Calculated properties

Q: What does r2SCAN+D4 give for baddeleyite-type niobium oxynitride (space group P2₁/c, monoclinic)?
A: The volume of the unit cell (12 atoms) is 127.7 Å³.

Task: estimate the MS2 result for calcium magnesium orthosilicate olivine.
Answer: cell volume V (28 atoms) 339.6 Å³

Task: estimate the PBE+U result for LiV₃Mn₂O₈ (space group C2/m, monoclinic).
Answer: unit-cell volume 316.1 Å³, number of atoms in the cell 28 and volume per atom 11.29 Å³

Task: estimate the r2SCAN meta-GGA result for Ag₃GeS₄ (space group Pmn2₁, orthorhombic).
Answer: cell volume (16 atoms) 356.3 Å³

Task: estimate the HSE06 hybrid DFT result for LiYNiSi (space group F4̄3m, cubic).
Answer: unit cell volume (Z = 4) 238.5 Å³

Q: What does r2SCAN meta-GGA give for Sr2CuRhO5 (space group Cmc21)?
A: The volume of the conventional unit cell (36 atoms) is 465.1 Å³.

Task: estimate the r2SCAN meta-GGA result for NaSbSe₂ (space group R3̄m, rhombohedral).
Answer: unit cell volume (hexagonal axes, 12 atoms) 309.0 Å³

Q: What does rev-vdW-DF2 give for TaI₂ClF₆ (space group Cc, monoclinic)?
A: The cell volume (Z = 4) is 956.4 Å³ and the volume per atom is 23.91 Å³.

Task: estimate the revTPSS result for wurtzite aluminum nitride (space group P6₃mc, hexagonal).
Answer: cell volume (4 atoms) 42.03 Å³

Q: What does DFT (PBEsol) give for Y₃AlO (space group Pm3̄m, cubic)?
A: The cell volume V is 102.1 Å³ and the number of atoms in the cell is 5.

Q: What does HSE06 hybrid DFT give for LuAgO₂ (space group P6₃/mmc, hexagonal)?
A: The cell volume V (8 atoms) is 126.6 Å³.

Task: estimate the r2SCAN+rVV10 result for Ca₂YAgAsBr₅ (space group P3̄m1, trigonal).
Answer: cell volume V 589.2 Å³ and number of atoms in the cell 20

Task: estimate the r2SCAN meta-GGA result for MgCd₃SeTe₂S (space group Pm, monoclinic).
Answer: cell volume 244.0 Å³, number of formula units Z 1 and volume per atom 30.50 Å³

Q: What does r2SCAN+D4 give for HgXe3 (space group P63/mmc)?
A: The cell volume is 599.9 Å³, the number of formula units Z is 2 and the volume per atom is 74.99 Å³.

Q: What does BEEF-vdW give for AgNi₂AlO₄ (space group I4̄2m, tetragonal)?
A: The volume of the unit cell is 196.0 Å³ and the number of formula units Z is 2.

Q: What does DFT (PBEsol) give for In₂GaAlO₆ (space group P1, triclinic) (remark: doubtful: it relaxed to a cell whose proportions differ from the given one's by over 8%)?
A: The unit-cell volume is 116.5 Å³, the number of formula units Z is 1 and the volume per atom is 11.65 Å³.

Task: estimate the r2SCAN meta-GGA result for PdAuO2 (space group C2/m).
Answer: cell volume V (Z = 4) 222.4 Å³

Task: estimate the r2SCAN meta-GGA result for Mn₄Al₃ (space group C2/m, monoclinic).
Answer: unit cell volume 202.0 Å³ and number of atoms in the cell 14

Task: estimate the BEEF-vdW result for MgGa2TiO6 (space group R3).
Answer: unit cell volume (hexagonal axes) 311.5 Å³ and number of atoms in the cell 30

Q: What does PET-OMat-S+D3(BJ) (machine-learned potential) give for Mg₂In₂Se₃Te₂ (space group P3̄m1, trigonal)?
A: The unit cell volume (Z = 1) is 249.3 Å³.

Task: estimate the SevenNet-0 (machine-learned potential) result for AgCuIn₂ (space group P3m1, trigonal).
Answer: conventional cell volume 82.43 Å³ and number of atoms in the cell 4

Q: What does Stillinger-Weber (force field) give for Zn₇S₆Se (space group R3m, rhombohedral)?
A: The unit-cell volume (hexagonal axes, Z = 3) is 850.1 Å³ and the volume per atom is 20.24 Å³.

Q: What does CHGNet 0.3.0+D3(BJ) (machine-learned potential) give for Cs2KSnOF5 (space group I4mm)?
A: The cell volume V is 401.5 Å³ and the number of formula units Z is 2.

Task: estimate the DFT (PBE) result for half-Heusler titanium nickel tin (space group F4̄3m, cubic).
Answer: cell volume V 210.6 Å³ and number of formula units Z 4